Computed values

Ni/Zr site exchange in Zr₄Ni₂H₉ (space group P1̄) (charge: 0) was studied in r²SCAN (remark: ends as another defect, in which an exchanged atom lies far from the site that it was given), where its site-exchange energy for two neighboring atoms equals 3.19 eV. Within r²SCAN, Cd/Rb site exchange in Rb₂CdP₂O₇ (space group P2₁/c) (charge: 0) is found to have a site-exchange energy for two neighboring atoms of 1.95 eV. Ag and Y on each other's sites in YAg2 (space group I4/mmm) (charge: 0) was studied in r²SCAN, where its site-exchange energy for two neighboring atoms equals 2.16 eV. Within r²SCAN, Ir/Ru site exchange in RuIrO₄ (space group I4₁md) (charge: 0) is found to have a site-exchange energy for two neighboring atoms of 0.05 eV. Within r²SCAN+U, Mg/Mn site exchange in La₂MgMnO₆ (space group R3̄) (charge: 0) is found to have a site-exchange energy for two neighboring atoms of 1.62 eV. Al and Ge on each other's sites in YAlGeO5 (space group Pbam) (charge: 0) was studied in r²SCAN, where its site-exchange energy for two neighboring atoms equals 0.29 eV.